Calculated properties

Calculations on YIn(BO3)2 in R-3 with G0W0 with the Bethe-Salpeter equation (from r2SCAN) (remark: estimated for the indirect exciton, with the direct one at 6.62 eV) yield a calculated optical gap E_opt from G_0W_0 plus the Bethe-Salpeter equation of 6.15 eV.
With G0W0 with the Bethe-Salpeter equation (from r2SCAN), we obtain for Mg2InSbO6 in R3 (remark: estimated for the indirect exciton, with the direct one at 4.56 eV) a calculated optical gap E_opt from G_0W_0 plus the Bethe-Salpeter equation of 4.45 eV.
Calculations on MgIn2GeN4 in I-42m with G0W0 with the Wannier-Mott model (from r2SCAN) (remark: with the binding by the Wannier-Mott model) yield a calculated optical gap E_opt from G_0W_0 plus the Bethe-Salpeter equation of 2.07 eV and a G0W0-BSE energy of the first direct exciton of 2.07 eV.